Na5VO5 [Pbcm, no. 57] / r²SCAN / electrons per atom (filled shells, V 3d) 3.0 / band centre from the valence band top (filled shells, V 3d) -4.58 eV / electrons per atom (filled shells, O 2p) 5.1 / band centre from the valence band top (filled shells, O 2p) -2.85 eV
Ni2MnRhO6 [R3] / r2SCAN+U / electrons per atom (filled shells, O 2p) 5.0 / band centre from the Fermi level (filled shells, O 2p) -4.21 eV
Cs2RhBr4F2 [I4/mmm, no. 139] / r2SCAN+rVV10 / energy above hull 75 meV/atom / cohesive energy 3.25 eV/atom / density 4.41 g/cm³
Tm2RuZn3 [R-3m, no. 166] / linear response in r2SCAN / electron-phonon coupling λ 0.42